DFT results

- Li3Se4 in C2/m, No. 12, gap: HSE06, wavelength: 193, period: 100, width: 30, height: 150: Meep, on r2SCAN+D4 with the gap of HSE06 wire-grid extinction ratio at 193 nm 39.2 dB, wire-grid transmittance at 193 nm 28 %